HSE06 with spin–orbit coupling gives CB electrons in HgSSn (No. 156) a Seebeck coefficient at 600 K and a carrier concentration of 1e+18 cm⁻³ of -515 uV/K, a Seebeck coefficient at 600 K and a carrier concentration of 1e+19 cm⁻³ of -359 uV/K, a Seebeck coefficient at 600 K and a carrier concentration of 1e+20 cm⁻³ of -176 uV/K and a Seebeck coefficient at 600 K and a carrier concentration of 1e+21 cm⁻³ of -65 uV/K.

HSE06 with spin–orbit coupling predicts that hole transport in CdMg5O6 (No. 12) has a Seebeck coefficient at 600 K and a carrier concentration of 1e+18 cm⁻³ of 657 uV/K, a Seebeck coefficient at 600 K and a carrier concentration of 1e+19 cm⁻³ of 459 uV/K, a Seebeck coefficient at 600 K and a carrier concentration of 1e+20 cm⁻³ of 267 uV/K and a Seebeck coefficient at 600 K and a carrier concentration of 1e+21 cm⁻³ of 117 uV/K.

HSE06 with spin–orbit coupling gives electrons in CdZn3O4 (Pmn21) a Seebeck coefficient at 600 K and a carrier concentration of 1e+18 cm⁻³ of -396 uV/K, a Seebeck coefficient at 600 K and a carrier concentration of 1e+19 cm⁻³ of -207 uV/K and a Seebeck coefficient at 600 K and a carrier concentration of 1e+20 cm⁻³ of -68 uV/K.

r²SCAN with spin–orbit coupling gives CB electrons in O6ScY3 (No. 206) a Seebeck coefficient at 600 K and a carrier concentration of 1e+18 cm⁻³ of -540 uV/K, a Seebeck coefficient at 600 K and a carrier concentration of 1e+19 cm⁻³ of -344 uV/K, a Seebeck coefficient at 600 K and a carrier concentration of 1e+20 cm⁻³ of -162 uV/K and a Seebeck coefficient at 600 K and a carrier concentration of 1e+21 cm⁻³ of -41 uV/K.